Computed values

Within DFT-r2SCAN, Sr2IrGe in Amm2, orthorhombic is found to have an interband ε2 (3 eV) of 7.9 and an interband ε2 (5 eV) of 4.9. Within DFT-r2SCAN, HfPdAuIn in F-43m, cubic is found to have an interband ε2 (0.5 eV) of 16, an interband ε2 (0.75 eV) of 20, an interband ε2 (1 eV) of 29, an interband ε2 (1.25 eV) of 27, an interband ε2 (1.5 eV) of 23 and an interband ε2 (2 eV) of 12. Within DFT-r2SCAN, NbVP in Pnma, orthorhombic is found to have an interband ε2 (0.5 eV) of 93, an interband ε2 (0.75 eV) of 62, an interband ε2 (1 eV) of 39, an interband ε2 (1.25 eV) of 28, an interband ε2 (1.5 eV) of 29 and an interband ε2 (2 eV) of 24. Within DFT-r2SCAN, Sr2CuGe2Si in Fmmm, orthorhombic is found to have an interband ε2 (0.5 eV) of 14, an interband ε2 (0.75 eV) of 20, an interband ε2 (1 eV) of 14, an interband ε2 (1.25 eV) of 9.3, an interband ε2 (1.5 eV) of 8.1 and an interband ε2 (2 eV) of 17. AuSnIrSe3 in Cmcm, orthorhombic was studied in DFT-r2SCAN, where its interband ε2 (0.5 eV) equals 18, its interband ε2 (0.75 eV) equals 11, its interband ε2 (1 eV) equals 8.9, its interband ε2 (1.25 eV) equals 12, its interband ε2 (1.5 eV) equals 15 and its interband ε2 (2 eV) equals 17. Within DFT-r2SCAN, Ca5Si4 in C2/m, monoclinic is found to have an interband ε2 (0.5 eV) of 12, an interband ε2 (0.75 eV) of 11, an interband ε2 (1 eV) of 7.7, an interband ε2 (1.25 eV) of 6.7, an interband ε2 (1.5 eV) of 9.5 and an interband ε2 (2 eV) of 12. Mg4IrPt3 in P4/mmm was studied in DFT-r2SCAN, where its interband ε2 (0.5 eV) equals 56, its interband ε2 (0.75 eV) equals 50, its interband ε2 (1 eV) equals 44, its interband ε2 (1.25 eV) equals 36, its interband ε2 (1.5 eV) equals 29 and its interband ε2 (2 eV) equals 18. Within DFT-r2SCAN, NbFeRuSn in F-43m, cubic is found to have an interband ε2 (3 eV) of 25 and an interband ε2 (5 eV) of 11. Within DFT-r2SCAN, Ti2Pd3Ag in P4/mmm, tetragonal is found to have an interband ε2 (3 eV) of 18 and an interband ε2 (5 eV) of 8.0. HfPdCuSi2 in I-4m2, tetragonal was studied in DFT-r2SCAN, where its interband ε2 (0.5 eV) equals 74, its interband ε2 (0.75 eV) equals 43, its interband ε2 (1 eV) equals 20, its interband ε2 (1.25 eV) equals 15, its interband ε2 (1.5 eV) equals 16 and its interband ε2 (2 eV) equals 21. RuIr in Pmma, orthorhombic was studied in DFT-r2SCAN, where its interband ε2 (3 eV) equals 30 and its interband ε2 (5 eV) equals 8.5. Within DFT-r2SCAN, Ca2YPt4Ge3 in P-4m2 is found to have an interband ε2 (0.5 eV) of 75, an interband ε2 (0.75 eV) of 45, an interband ε2 (1 eV) of 32, an interband ε2 (1.25 eV) of 21, an interband ε2 (1.5 eV) of 19 and an interband ε2 (2 eV) of 9.4.